rock-salt YN
functional: HSE06+SOC
undoped Seebeck coefficient (600 K): -382 μV/K
undoped Seebeck coefficient (900 K): -255 μV/K

MgHgTe2 (space group I-42d)
functional: r2SCAN+SOC
undoped Seebeck coefficient (a, 600 K): -584 μV/K
undoped Seebeck coefficient (a, 900 K): -380 μV/K
undoped Seebeck coefficient (c, 600 K): -553 μV/K
undoped Seebeck coefficient (c, 900 K): -343 μV/K

BiInS3 (space group Pnma)
functional: r2SCAN+SOC
undoped Seebeck coefficient (a, 900 K): -407 μV/K
undoped Seebeck coefficient (b, 900 K): -562 μV/K
undoped Seebeck coefficient (c, 900 K): -255 μV/K

6H-ZnSe (space group P63mc)
functional: r2SCAN+SOC
undoped Seebeck coefficient (a, 900 K): -740 μV/K
undoped Seebeck coefficient (c, 900 K): -776 μV/K